compound  symmetry  system  method  electronic heat capacity coefficient γ [mJ/(mol K²)]
NiCl3  R-3c  -  PBEsol+DMFT  13.344
orthorhombic La2RuP  Amm2, orthorhombic  -  PBEsol+DMFT  6.644
orthorhombic TiCu4  Pnma, orthorhombic  (001) slab, 6.4 Å film  PBEsol+DMFT  5.635
orthorhombic BaSrRu2O6  Imm2, orthorhombic  -  PBEsol+DMFT  71.61
tetragonal MgNiN  P4/mmm, tetragonal  (110) slab, 11.0 Å film  PBEsol+DMFT  8.316
tetragonal CrIr  P4/mmm, tetragonal  -  PBEsol+DMFT  5.802
tetragonal Ru2Ir9Co  P4/mmm, tetragonal  -0.5% biaxial strain in the (100) plane  PBEsol+DMFT  27.54
tetragonal Rh2Ni3  I4/mmm, tetragonal  -  PBEsol+DMFT  40.340
TiAgGa  P63/mmc  +1.5% biaxial strain in the (0001) plane, other dimensions held  PBEsol+DMFT  10.563
orthorhombic ZrTiGe  Ima2, orthorhombic  -  PBEsol+DMFT  4.845
trigonal Ni2Cu  P-3m1, trigonal  +0.75% biaxial strain in the (0001) plane  PBEsol+DMFT  41.55
trigonal Ti3VAl2N2  P3m1, trigonal  -  PBEsol+DMFT  13.968